{"compound": "Ni6ZnPb", "space_group": "P-6m2", "method": "PBEsol+DMFT", "γ [mJ/(mol K²)]": 57.120}
{"compound": "Cr2InB", "space_group": "P63/mmc", "method": "PBEsol+DMFT", "γ [mJ/(mol K²)]": 22.220}
{"compound": "TiRhCoGa", "space_group": "I-4m2", "method": "PBEsol+DMFT", "γ [mJ/(mol K²)]": 15.920}
{"compound": "La3NiGa5", "space_group": "P-62m", "method": "PBEsol+DMFT", "γ [mJ/(mol K²)]": 11.853}
{"compound": "Ti4WC4", "space_group": "I4/m", "method": "PBEsol+DMFT", "γ [mJ/(mol K²)]": 8.694}
{"compound": "YFeC2", "space_group": "P4/nmm", "method": "PBEsol+DMFT", "γ [mJ/(mol K²)]": 12.472}
{"compound": "LaRhAsF", "space_group": "P4/nmm", "method": "PBEsol+DMFT", "γ [mJ/(mol K²)]": 5.264}
{"compound": "TiAu3", "space_group": "R-3m", "method": "PBEsol+DMFT", "γ [mJ/(mol K²)]": 35.372}